DFT results

PbPdY (No. 189) by DFT-r2SCAN => unit-cell volume 203.8 Å³, number of atoms in the cell 9
NbZrSrBaO₆ (No. 216) by SCAN => cell volume (40 atoms) 564.3 Å³, volume per atom 14.11 Å³
CoAgCa₂N₂ (No. 47) by DFT-r2SCAN => volume of the conventional unit cell (6 atoms) 96.84 Å³, volume per atom 16.14 Å³
TaAlCa₂N₄ (No. 82) by DFT-HSE06 => volume of the unit cell (Z = 2) 230.6 Å³, volume per atom 14.41 Å³
Au₂RhZr (No. 123) by DFT (LDA) => cell volume (4 atoms) 66.13 Å³
L12 TiCo3 (Pm-3m) by rSCAN (remark: doubtful) => unit-cell volume (4 atoms) 45.87 Å³, volume per atom 11.47 Å³
fluorite-type strontium fluoride by DFT-HSE06 => conventional cell volume 196.2 Å³, number of formula units Z 4, volume per atom 16.35 Å³
Al2SiSe (I-42d) by HSE03 => conventional cell volume 374.8 Å³, number of formula units Z 4, volume per atom 23.42 Å³
SnGaO₃ (No. 162) by DFT-r2SCAN => volume of the unit cell (Z = 2) 146.9 Å³, volume per atom 14.69 Å³
Zr₃Zn (No. 187) by HISS+SOC => unit cell volume 88.04 Å³, number of atoms in the cell 4
Zn₃CdSe₃Te (No. 25) by Stillinger-Weber (force field) => unit cell volume (8 atoms) 203.1 Å³
Al₂InC (No. 194) by DFT-PBEsol => unit cell volume 117.5 Å³, number of formula units Z 2
Mo3W5 (Pmm2) by DFT-HSE06 => cell volume V (8 atoms) 127.2 Å³
Ta9WGa6C2 (P312) by DFT-r2SCAN => cell volume 269.1 Å³, number of formula units Z 1
Ge₂SnSiO₈ (No. 71) by DFT-PBEsol => conventional cell volume 233.8 Å³, number of atoms in the cell 24
Fe₁₂SiO₂₇H₂₆ (No. 8) by r2SCAN+U+rVV10 => cell volume V 1449 Å³, number of atoms in the cell 132